According to DFT (r2SCAN), the indium sulfide InS [#58] has a unit cell volume of 198.8 Å³ and a number of formula units Z of 4.